| Compound | Space group | Method | Result |
|---|---|---|---|
| Mo$_{7}$Tc | #229 | r²SCAN | volume of the conventional unit cell 247.8 Å³; number of atoms in the cell 16 |
| Cu4SnSiS6 | Cm | PET-OMat-S (machine-learned potential) | cell volume V 459.2 Å³; number of atoms in the cell 24 |
| Zn2AsI | Pna21 | r2SCAN+rVV10 | conventional cell volume 1286 Å³; number of atoms in the cell 48 |
| zinc-blende indium(III) phosphide | #216 | r2SCANh | unit-cell volume (8 atoms) 204.7 Å³ |
| WC-type tantalum monocarbide | - | PBEsol | unit cell volume 22.68 Å³; number of formula units Z 1 |
| CdMn3O4 | P63mc | r2SCAN+U | unit cell volume (Z = 2) 225.0 Å³; volume per atom 14.06 Å³ |
| BeAl$_{2}$GeN$_{4}$ | #82 | r²SCAN | unit cell volume 157.8 Å³; number of atoms in the cell 16; volume per atom 9.860 Å³ |
| CdMnS$_{2}$ | #8 | PBEsol | volume of the conventional unit cell (16 atoms) 365.0 Å³ |